Computed values

CdAlSbTe [R3m] by r2SCAN+rVV10 -> ratio of bulk modulus to shear modulus 2.24, longitudinal acoustic velocity 3.93 km s⁻¹, sound velocity vT (shear mode) 2.08 km s⁻¹, mean sound velocity vm 2.32 km s⁻¹, Debye temp. 219 K, minimum phonon thermal conductivity 0.45 W/(m K)